Computed values

DFT-r2SCAN run on AgCrF4 [P21/c] finished: cell volume V = 317.8 Å³, number of formula units Z = 4
DFT-HSE06 run on Ag3PTe2S2 [Pc, No. 7] finished: cell volume V (16 atoms) = 431.6 Å³, volume per atom = 26.98 Å³
DFT-r2SCAN run on OsSi4As4 [P1, No. 1] finished: cell volume V = 169.8 Å³, number of formula units Z = 1
DFT-r2SCAN run on WOBr3 [P42/mnm, No. 136] finished: cell volume V = 529.2 Å³, number of formula units Z = 4
DFT-r2SCAN run on Ir15PtLa16O48 [P-1, No. 2] finished: cell volume V = 1022 Å³, number of formula units Z = 1, volume per atom = 12.77 Å³
MACE-MPA-0 (machine-learned potential) run on NbZr3C2N2 [R-3m, No. 166] finished: cell volume V (hexagonal axes, 24 atoms) = 292.1 Å³
r2SCAN+rVV10 run on Mo3Ta3N4 [P4mm, No. 99] finished: cell volume V = 115.0 Å³, number of atoms in the cell = 10
r2SCAN+rVV10 run on NiKBr3 [I4/mcm, No. 140] finished: cell volume V = 511.8 Å³, number of atoms in the cell = 20
SevenNet-0+D3(BJ) (machine-learned potential) run on ZnCdS2 [P3m1, No. 156] finished: cell volume V = 88.97 Å³, number of formula units Z = 1
r2SCAN+D3(BJ) run on Kr [R-3m] finished: cell volume V (hexagonal axes, 9 atoms) = 417.0 Å³
DFT-r2SCAN run on SnV2Ta [P4/mmm, No. 123] finished: cell volume V = 65.72 Å³, number of formula units Z = 1
r2SCANh run on VSbO4 [I41md, No. 109] finished: cell volume V (24 atoms) = 261.6 Å³
AM05 run on La3Te4 [I-43d] finished: cell volume V (28 atoms) = 867.4 Å³
revPBE run on InGaAsSb [R3m, No. 160] finished: cell volume V (hexagonal axes) = 373.6 Å³, number of formula units Z = 3
PET-OMAD-S (machine-learned potential) run on Ge4SnSe3Te2 [R3m] finished: cell volume V (hexagonal axes) = 731.4 Å³, number of formula units Z = 3
DFT-PBEsol run on Cs2K2Ta3BiO12 [Fmmm] finished: cell volume V (80 atoms) = 1092 Å³, volume per atom = 13.65 Å³